Calculated properties

Within BEEF-vdW, tetragonal W₂ZrSi₂ (P4/mbm, No. 127) is found to have a conventional cell volume (Z = 2) of 158.6 Å³ and a volume per atom of 15.86 Å³.
In2GaP3 (I-4m2) was studied in PET-OMat-S+D3(BJ) (machine-learned potential), where its conventional cell volume equals 284.1 Å³ and its number of formula units Z equals 2.
NbCo2CdP3 (Amm2) was studied in r2SCAN+rVV10, where its conventional cell volume (28 atoms) equals 407.1 Å³.
Within HSE06, tetragonal PtNb₂ (I4/mcm, No. 140) is found to have a conventional cell volume (12 atoms) of 210.1 Å³.
cubic Nb₄Na₃KO₁₂ (Im3̄m, No. 229) was studied in SevenNet-l3i5+D3(BJ) (machine-learned potential), where its conventional cell volume equals 512.4 Å³ and its number of formula units Z equals 2.
Y2AlSnGe2 (C2/m) was studied in PET-MAD-S 1.6 (machine-learned potential), where its conventional cell volume equals 263.1 Å³, its number of formula units Z equals 2 and its volume per atom equals 21.92 Å³.
Within revTPSS, CuAu-type IrNb is found to have a conventional cell volume (2 atoms) of 31.22 Å³.
Ba2LuO3Br (P4/nmm) was studied in PBEsol, where its conventional cell volume (Z = 2) equals 281.1 Å³.